First-principles data

Calculations on n-type conduction in orthorhombic P2 S6 Tl2 (space group Immm) with HSE06 + SOC yield a S (900 K, doping 1e+18 cm⁻³) of -729 μV K⁻¹, a S (900 K, doping 1e+19 cm⁻³) of -531 μV K⁻¹, a S (900 K, doping 1e+20 cm⁻³) of -333 μV K⁻¹ and a S (900 K, doping 1e+21 cm⁻³) of -140 μV K⁻¹. With r²SCAN, we obtain for trigonal Ga2 Pt1 Rh2 (space group P-3m1) an electronic DOS at the Fermi energy of 0.42 per eV per atom.